Y3Te2S (space group P-3m1) | r2SCAN+rVV10 | unit-cell volume 156.7 Å³ | number of formula units Z 1 | volume per atom 26.12 Å³
Heusler Ni2TiGa | optB86b-vdW | unit-cell volume 200.2 Å³ | number of atoms in the cell 16
MgCdZn4O6 (space group P3m1, no. 156) | DFT (PBEsol) | unit-cell volume (12 atoms) 150.2 Å³ | volume per atom 12.52 Å³
NaPbF3 (space group R3c, no. 161) | DFT (PBEsol) | unit-cell volume (hexagonal axes, 30 atoms) 486.3 Å³